Calculated properties

r2SCAN with HSE06 band edges predicts that O vacancy in LiTlNd2Mo4O16 (C2/c) (site 8f at 0.23 0.16 0.87, in the growth that favours it most) has a formation energy with Fermi level at valence band top (charge +2) of -3.05 eV, a formation energy with Fermi level at valence band top (charge +1) of -1.14 eV, a formation energy with Fermi level at valence band top (charge 0) of 1.64 eV and a formation energy with Fermi level at valence band top (charge -1) of 4.84 eV.
r2SCAN with HSE06 band edges gives Ho_La in orthorhombic LaCuHf2N4 (Cmcm, orthorhombic) (assuming phase equilibrium with the bulk decomposition products) a formation energy with Fermi level at valence band top (charge 0) of 1.06 eV.
r2SCAN with HSE06 band edges gives Cl_O in smithsonite (zinc carbonate) (in the growth environment that most promotes this defect) a formation energy with Fermi level at valence band top (charge +1) of 0.37 eV, a formation energy with Fermi level at valence band top (charge 0) of 4.44 eV and a formation energy with Fermi level at valence band top (charge -1) of 8.16 eV.
r2SCAN with HSE06 band edges gives O_F in rhombohedral ZnPdF6 (R-3, rhombohedral) (in the growth environment that most promotes this defect) (remark: further charges may be stable) a formation energy with Fermi level at valence band top (charge +1) of 1.04 eV and a formation energy with Fermi level at valence band top (charge 0) of 2.27 eV.
r2SCAN with HSE06 band edges gives interstitial H in La4Zr3O12 (P1) (in the growth that favours it most) a formation energy with Fermi level at valence band top (charge +1) of -2.41 eV and a formation energy with Fermi level at valence band top (charge -1) of 4.27 eV.
r2SCAN with HSE06 band edges gives Al_Zn in defect chalcopyrite zinc gallium selenide (I-4, tetragonal) (in the growth environment that most promotes this defect) a formation energy with Fermi level at valence band top (charge +1) of -1.31 eV, a formation energy with Fermi level at valence band top (charge 0) of 1.18 eV and a formation energy with Fermi level at valence band top (charge -1) of 3.97 eV.
r2SCAN+rVV10 with HSE06 band edges predicts that Vac_Al in cubic ordered AlSb0.25As0.75 (P-43m, cubic) (in the growth environment that most promotes this defect) (remark: further charges may be stable) has a formation energy with Fermi level at valence band top (charge +3) of 2.10 eV, a formation energy with Fermi level at valence band top (charge +2) of 2.54 eV, a formation energy with Fermi level at valence band top (charge +1) of 2.92 eV, a formation energy with Fermi level at valence band top (charge 0) of 3.40 eV, a formation energy with Fermi level at valence band top (charge -1) of 3.88 eV and a formation energy with Fermi level at valence band top (charge -2) of 4.86 eV.
r2SCAN with HSE06 band edges gives interstitial Li in Ag4P2S7 (C2/c) (in the growth that favours it most) (remark: further charges may be stable) a formation energy with Fermi level at valence band top (charge +1) of 0.04 eV.